Calculated properties

La2CoAuC (space group P4/mmm) by HSE06 hybrid DFT → unit cell volume 104.1 Å³, number of formula units Z 1
Ra2Nb2O7 (space group Cmc21) by r2SCAN meta-GGA → unit cell volume (Z = 4) 705.3 Å³, volume per atom 16.03 Å³
Zr4Zn3In (space group P4/mmm) by DFT (PBEsol) → unit cell volume (8 atoms) 149.3 Å³
NbCu2Ga (space group P4/mmm) by DFT (PBEsol) → unit cell volume (4 atoms) 54.83 Å³